First-principles data

| formula | symmetry | method | vibrational contribution to the entropy at 50 K [J/(mol K)] | vibrational contribution to the entropy at 100 K [J/(mol K)] | vibrational contribution to the entropy at 200 K [J/(mol K)] | vibrational contribution to the entropy at 298 K [J/(mol K)] | vibrational contribution to the entropy at 600 K [J/(mol K)] | vibrational contribution to the entropy at 1000 K [J/(mol K)] |
|---|---|---|---|---|---|---|---|---|
| NaScP₂S₆ | Fdd2, No. 43 | DFT-r2SCAN | 31 | 89 | 194 | 273 | 432 | 556 |